We ran r2SCAN+rVV10 on trigonal Y3BiP2 (#164) and found that its band centre from the Fermi level (filled shells, P 3p) is -2.79 eV.

When cubic Ti6AgAu (#200) is calculated with PBEsol, the formation energy is -0.2 eV per atom.